{"compound": "rock-salt GeSe", "space_group": "Fm-3m", "method": "PET-OMAD-S (machine-learned potential)", "volume of the conventional unit cell (8 atoms) [Å³]": 172.0, "volume per atom [Å³]": 21.50}
{"compound": "ZrKF₅", "space_group": "Immm", "method": "PBEsol", "volume of the conventional unit cell [Å³]": 283.4, "number of atoms in the cell": 14}
{"compound": "rocksalt indium nitride", "method": "LDA", "volume of the conventional unit cell (8 atoms) [Å³]": 98.10}
{"compound": "ZrHfN₂", "space_group": "C2/m", "method": "PET-OMat-S (machine-learned potential)", "volume of the conventional unit cell [Å³]": 191.0, "number of formula units Z": 4}
{"compound": "PtRb₂Cl₅", "space_group": "P4/mmm", "method": "r²SCAN+rVV10", "volume of the conventional unit cell (8 atoms) [Å³]": 235.6}
{"compound": "CoIrMoW", "space_group": "Pmmm", "method": "PET-OMat-S (machine-learned potential)", "volume of the conventional unit cell [Å³]": 56.45, "number of atoms in the cell": 4}
{"compound": "AuAgGeO₂", "space_group": "C2/c", "method": "PBEsol", "volume of the conventional unit cell [Å³]": 308.4, "number of formula units Z": 4, "volume per atom [Å³]": 15.42}
{"compound": "WPN", "space_group": "P3m1", "method": "r2SCAN", "volume of the conventional unit cell [Å³]": 36.92, "number of atoms in the cell": 3}
{"compound": "YbSiBr₆", "space_group": "P3̄1m", "method": "r²SCAN+rVV10", "volume of the conventional unit cell (16 atoms) [Å³]": 540.0, "volume per atom [Å³]": 33.75}
{"compound": "SnGeTe₃", "space_group": "P2₁/c", "method": "r²SCAN+rVV10", "volume of the conventional unit cell [Å³]": 669.2, "number of formula units Z": 4}
{"compound": "InV₃", "space_group": "P4/mmm", "method": "HISS", "volume of the conventional unit cell (Z = 1) [Å³]": 59.16, "volume per atom [Å³]": 14.79}
{"compound": "NiCrF₆", "space_group": "R3̄", "method": "PBEsol", "volume of the conventional unit cell (hexagonal axes, 24 atoms) [Å³]": 272.5}